DFT results

crystal & space group & system & method & formation energy [eV/atom] \\
\hline
orthorhombic GaAlNAs & Pmm2 & Pmm2 atomic arrangement with 44% mixed pairs & r2SCAN & -0.49 \\
tetragonal MnNi18O20 & I4/mmm & - & r²SCAN+U & -1.28 \\
rhombohedral Ga3AgTe5 & R3 & - & r²SCAN+rVV10 & -0.33 \\
trigonal strontium bromide iodide (SrIBr) & P-3m1 & - & r2SCAN & -2.16 \\
orthorhombic AlGa2PdCa & Imm2 & - & r2SCAN & -0.64 \\
orthorhombic Sn2CdO5 & Cmcm & - & r²SCAN+rVV10 & -1.70 \\
orthorhombic Zn2BaO3 & Immm & - & HSE06 & -1.88 \\
orthorhombic sodium digermanate (Na2Ge2O5) & Ima2 & - & r2SCAN & -1.82 \\
tetragonal LiMgSrSi2 & P42/mmc & - & TM & -0.39 \\
orthorhombic ordered Mo0.5W0.5Se3 & Amm2 & - & rVV10 & 0.02 \\
MnFeCoSi & F-43m & - & r2SCAN & -0.22 \\
orthorhombic AlSiCN & Pmc21 & - & r2SCAN & -0.84 \\